DFT results

Within r²SCAN+rVV10, amorphous Hf80La20 oxide (remark: a learned potential made the glass) is found to have a specific heat capacity in the harmonic approximation at 500 K of 0.325 kJ/(kg K) and a specific heat capacity in the harmonic approximation at 600 K of 0.335 kJ/(kg K).
Within r²SCAN+rVV10, non-crystalline Sb23Ga17Se60 (remark: a learned potential made the glass) is found to have a specific heat capacity in the harmonic approximation at 500 K of 0.281 kJ/(kg K) and a specific heat capacity in the harmonic approximation at 600 K of 0.283 kJ/(kg K).
Within r²SCAN, non-crystalline Mo50Si50 (remark: a learned potential made the glass) is found to have a specific heat capacity in the harmonic approximation at 500 K of 0.383 kJ/(kg K) and a specific heat capacity in the harmonic approximation at 600 K of 0.389 kJ/(kg K).
Within r²SCAN+rVV10, non-crystalline 77.3HfO2-22.7Al2O3 (mol%) (remark: a learned potential made the glass) is found to have a specific heat capacity in the harmonic approximation at 100 K of 0.127 kJ/(kg K), a specific heat capacity in the harmonic approximation at 150 K of 0.197 kJ/(kg K), a specific heat capacity in the harmonic approximation at 200 K of 0.255 kJ/(kg K), a specific heat capacity in the harmonic approximation at 250 K of 0.300 kJ/(kg K), a specific heat capacity in the harmonic approximation at 300 K of 0.334 kJ/(kg K) and a specific heat capacity in the harmonic approximation at 400 K of 0.379 kJ/(kg K).
non-crystalline B0.58Si0.24Y0.18O0.76N0.573 was studied in r²SCAN+rVV10 (remark: a learned potential made the glass), where its specific heat capacity in the harmonic approximation at 500 K equals 0.887 kJ/(kg K) and its specific heat capacity in the harmonic approximation at 600 K equals 0.954 kJ/(kg K).
Within r²SCAN+rVV10, non-crystalline 67.5SiO2-23.8B2O3-8.6Y2O3 (mol%) (remark: a learned potential made the glass) is found to have a specific heat capacity in the harmonic approximation at 100 K of 0.270 kJ/(kg K), a specific heat capacity in the harmonic approximation at 150 K of 0.404 kJ/(kg K), a specific heat capacity in the harmonic approximation at 200 K of 0.518 kJ/(kg K), a specific heat capacity in the harmonic approximation at 250 K of 0.614 kJ/(kg K), a specific heat capacity in the harmonic approximation at 300 K of 0.696 kJ/(kg K) and a specific heat capacity in the harmonic approximation at 400 K of 0.823 kJ/(kg K).
amorphous Ti61Hf31Pb8 oxide was studied in r²SCAN+rVV10 (remark: a learned potential made the glass), where its specific heat capacity in the harmonic approximation at 100 K equals 0.161 kJ/(kg K), its specific heat capacity in the harmonic approximation at 150 K equals 0.248 kJ/(kg K), its specific heat capacity in the harmonic approximation at 200 K equals 0.319 kJ/(kg K), its specific heat capacity in the harmonic approximation at 250 K equals 0.371 kJ/(kg K), its specific heat capacity in the harmonic approximation at 300 K equals 0.410 kJ/(kg K) and its specific heat capacity in the harmonic approximation at 400 K equals 0.460 kJ/(kg K).
Within r²SCAN+rVV10, non-crystalline 33.9Nb2O5-23.6Ta2O5-42.5TiO2 (mol%) (remark: a learned potential made the glass) is found to have a specific heat capacity in the harmonic approximation at 100 K of 0.174 kJ/(kg K), a specific heat capacity in the harmonic approximation at 150 K of 0.263 kJ/(kg K), a specific heat capacity in the harmonic approximation at 200 K of 0.333 kJ/(kg K), a specific heat capacity in the harmonic approximation at 250 K of 0.386 kJ/(kg K), a specific heat capacity in the harmonic approximation at 300 K of 0.425 kJ/(kg K) and a specific heat capacity in the harmonic approximation at 400 K of 0.477 kJ/(kg K).